{"formula": "rhombohedral Sc3Hg4Cd", "sg": "R-3m", "xc": "r2SCAN meta-GGA", "Re εr at 633 nm wavelength": -2.0, "ε2 at 633 nm": 19}
{"formula": "MgPt3Ga2", "sg": "P6/mmm", "xc": "r2SCAN meta-GGA", "Re εr at 633 nm wavelength": -4.2, "ε2 at 633 nm": 11}
{"formula": "rhombohedral Pu(BH4)2", "sg": "R-3m", "xc": "r2SCAN meta-GGA", "Re εr at 633 nm wavelength": 2.5, "ε2 at 633 nm": 1.6}
{"formula": "tetragonal Pa3Hg", "sg": "P4/mmm", "xc": "r2SCAN meta-GGA", "Re εr at 633 nm wavelength": -11, "ε2 at 633 nm": 33}